{"formula": "triclinic Cu4NiSi2S7", "sg": "#1", "xc": "r2SCAN meta-GGA", "volume of the conventional unit cell [Å³]": 243.3, "number of formula units Z": 1}
{"formula": "tetragonal cadmium bismuth oxide Cd4Bi2O", "sg": "#139", "xc": "HSEsol", "conventional cell volume (Z = 2) [Å³]": 321.2, "volume per atom [Å³]": 22.94}
{"formula": "GaBNP", "sg": "P-6m2", "xc": "rev-vdW-DF2", "volume of the conventional unit cell (Z = 1) [Å³]": 70.26}
{"formula": "monoclinic RbAsH4", "sg": "#5", "xc": "DFT (PBEsol)", "unit-cell volume (Z = 2) [Å³]": 206.0}
{"formula": "tetragonal hafnium zirconium carbide Hf3ZrC4", "sg": "#123", "xc": "SevenNet-l3i5 (machine-learned potential)", "cell volume (8 atoms) [Å³]": 101.8}
{"formula": "MgGeZnSe3", "sg": "P3m1", "xc": "SevenNet-0 (machine-learned potential)", "unit cell volume (6 atoms) [Å³]": 140.4}
{"formula": "rhombohedral KH3F4", "sg": "#146", "xc": "r2SCAN meta-GGA", "cell volume V (hexagonal axes) [Å³]": 324.2, "number of formula units Z": 3}
{"formula": "orthorhombic CaZn2AlGa intermetallic", "sg": "#22", "xc": "SOGGA", "conventional cell volume [Å³]": 366.3, "number of formula units Z": 4, "volume per atom [Å³]": 18.32}
{"formula": "orthorhombic niobium arsenide Nb4As3", "sg": "#63", "xc": "r2SCAN+rVV10", "conventional cell volume [Å³]": 972.7, "number of formula units Z": 8, "volume per atom [Å³]": 17.37}
{"formula": "tetragonal CdZn2S2Se", "sg": "#119", "xc": "DFT-LDA", "conventional cell volume (Z = 2) [Å³]": 253.4}
{"formula": "orthorhombic hafnium zinc nitride Hf2ZnN", "sg": "#63", "xc": "r2SCAN meta-GGA", "unit cell volume (Z = 4) [Å³]": 248.5}
{"formula": "hexagonal vanadium ruthenium silicide VRuSi", "sg": "#194", "xc": "HSE06 hybrid DFT", "conventional cell volume [Å³]": 76.62, "number of formula units Z": 2}